Calculated properties

NiIr₄Ru₄ (I4/mmm) by r²SCAN+rVV10 => unit-cell volume (18 atoms) 241.8 Å³
PdCd4 (Im-3m) by r2SCAN => unit cell volume 240.2 Å³, number of atoms in the cell 10
PbFeRuZr (F-43m) by SevenNet-0 (machine-learned potential) => unit cell volume 272.0 Å³, number of formula units Z 4
Ir₂La₃ (R-3) by BLYP => unit-cell volume (hexagonal axes) 1270 Å³, number of formula units Z 9
Co₃FeB₄ (Cm) by r2SCAN (remark: doubtful) => unit cell volume (16 atoms) 123.2 Å³, volume per atom 7.698 Å³
CuTlSe (P6₃/mmc) by LDA => cell volume (6 atoms) 131.6 Å³
HfZrSr₂O₆ (P4/mmm) by r2SCAN => volume of the unit cell 140.7 Å³, number of formula units Z 1
La8SiP3Cl4 (R-3m) by r²SCAN+rVV10 => unit cell volume (hexagonal axes, Z = 3) 1298 Å³